DFT results

PBE+D3(BJ) predicts that hexagonal NbSeS (#187) has a unit cell volume of 239.1 Å³ and a number of formula units Z of 4.
r2SCAN+D3(BJ)-ATM predicts that monoclinic AlGaSe₃ (#9) has a unit cell volume of 497.2 Å³ and a number of atoms in the cell of 20.
HSE06 hybrid DFT gives PbCdSe2 (Pmc21) a unit cell volume (Z = 2) of 267.3 Å³.
HSE06 hybrid DFT gives tetragonal SnHgLi₂Te₄ (#82) a unit cell volume of 536.0 Å³, a number of atoms in the cell of 16 and a volume per atom of 33.50 Å³.
HSE06 hybrid DFT gives orthorhombic Mn₂NbTa₃ (#42) (remark: doubtful: it relaxed to a cell whose proportions differ from the given one's by over 8%) a unit cell volume of 385.4 Å³, a number of atoms in the cell of 24 and a volume per atom of 16.06 Å³.
GGA-PBEsol gives rhombohedral AlGaO₃ (#155) a unit cell volume (hexagonal axes) of 274.0 Å³, a number of atoms in the cell of 30 and a volume per atom of 9.133 Å³.
r2SCAN+rVV10 predicts that beta-SeO₂ (#26) has a unit cell volume (12 atoms) of 167.2 Å³ and a volume per atom of 13.93 Å³.
r2SCAN meta-GGA gives beta-Zr a unit cell volume (2 atoms) of 45.87 Å³ and a volume per atom of 22.93 Å³.
r2SCAN meta-GGA gives rhombohedral Cd₃Pt₁₅Gd₂ (#166) a unit cell volume (hexagonal axes, Z = 3) of 999.0 Å³ and a volume per atom of 16.65 Å³.
r2SCAN meta-GGA predicts that tetragonal Cd₂Li₄CS₂ (#123) has a unit cell volume of 140.1 Å³ and a number of atoms in the cell of 9.
r2SCAN meta-GGA gives Mg2NbIr2 (Cmmm) a unit cell volume of 176.2 Å³, a number of atoms in the cell of 10 and a volume per atom of 17.62 Å³.
GGA-PBEsol gives cubic AlCuNiMo (#216) a unit cell volume of 205.4 Å³ and a number of atoms in the cell of 16.